- InCu$_2$Mg$_2$Sc$_5$ (space group P4/mbm): DFT (r2SCAN) main component V$_{zz}$ of the EFG tensor at Mg 0.67 ×10²¹ V/m², electric field gradient asymmetry η at the magnesium nucleus 0.54, magnitude of C$_Q$(Mg) 3.23 MHz, highest pure quadrupole resonance frequency of magnesium 0.921 MHz, main component V$_{zz}$ of the EFG tensor at Cu 2.13 ×10²¹ V/m², electric field gradient asymmetry η at the copper nucleus 0.97